Computed values

HSE06 gives the Ta 4f7/2 level in orthorhombic calcium metatantalate a binding energy with respect to the top of the valence band of 22.41 eV.
HSE06 predicts that the Ru 3d5/2 level in diruthenium trisilicide [Pbcn, No. 60] has a binding energy with respect to the top of the valence band of 278.26 eV.
r2SCAN gives the O 1s level in calcium metavanadate [C2/m, No. 12] (reference: IrO2, in space group 136) a binding energy with respect to the top of the valence band of 527.82 eV, a core-level shift of -2.18 eV, an initial-state contribution to the core-level shift of -3.47 eV and a final-state contribution to the CLS of 1.29 eV.
r2SCAN gives the Ta 4f level in thoreaulite (SnTa2O6) (reference: tantalum, in space group 229) a binding energy with respect to the top of the valence band of 24.74 eV, a core-level shift of 3.14 eV, an initial-state contribution to the core-level shift of 1.53 eV and a final-state contribution to the CLS of 1.60 eV.
r2SCAN gives the O 1s level in beta-gallium sesquioxide [C2/m, No. 12] (reference: IrO2, in space group 136) a binding energy with respect to the top of the valence band of 528.65 eV, a core-level shift of -1.35 eV, an initial-state contribution to the core-level shift of -3.24 eV and a final-state contribution to the CLS of 1.89 eV.
HSE06 predicts that the Bi 4f7/2 level in Bi2TeO6 [Cmce, No. 64] has a binding energy with respect to the top of the valence band of 155.23 eV.
HSE06 predicts that the Te 3d5/2 level in α-germanium(II) telluride [R3m, No. 160] has a binding energy with respect to the top of the valence band of 569.69 eV.
HSE06 predicts that the Si 2p3/2 core level of dehydroxylated pyrophyllite (Al2Si4O11) [P-1] has a binding energy with respect to the top of the valence band of 100.31 eV.
r2SCAN gives the Sr 3d level in n = 3 Ruddlesden–Popper Sr4Ti3O10 (reference: strontium, in space group 225) a binding energy with respect to the top of the valence band of 131.35 eV, a core-level shift of -2.85 eV, an initial-state contribution to the core-level shift of -4.39 eV and a final-state contribution to the CLS of 1.54 eV.
HSE06 gives the O 1s level in scheelite-type barium tungsten oxide [I4_1/a, No. 88] a binding energy with respect to the top of the valence band of 526.50 eV.
HSE06 gives the N 1s level in delafossite CuNbN2 a binding energy with respect to the top of the valence band of 394.95 eV.
HSE06 gives the W 4f7/2 level in β-tungstia [Pbcn, No. 60] a binding energy with respect to the top of the valence band of 32.51 eV.
HSE06 gives the Ca 2p3/2 level in calcium pyrovanadate [P-1, No. 2] a binding energy with respect to the top of the valence band of 342.66 eV.
r2SCAN predicts that the Bi 4f level in bismuth oxyselenide [I4/mmm, No. 139] (reference: bismuth, in space group 166) has a binding energy with respect to the top of the valence band of 157.84 eV, a core-level shift of 0.84 eV, an initial-state contribution to the core-level shift of 0.11 eV and a final-state contribution to the CLS of 0.73 eV.
HSE06 predicts that the Ba 3d5/2 level in BaCu2S2 [Pnma, No. 62] has a binding energy with respect to the top of the valence band of 775.32 eV.
HSE06 predicts that the Rb 3d5/2 level in Rb2Hg3Te4 [Pbcn, No. 60] has a binding energy with respect to the top of the valence band of 108.41 eV.